compound	functional	remark	result
melt-quenched amorphous Ta₁₇.₆Nb₈.₈Y₂.₉O₇₀.₆	r2SCAN+rVV10	a learned potential made the glass	electronic dielectric constant 4.26; static dielectric constant 20.9
ZrMo₂ (111) [Fd3̄m] on a MoS₂ (0001) [P6₃/mmc] substrate	r2SCAN+rVV10	this method failed a lab check: work of separation	work of separation 2.52 J/m²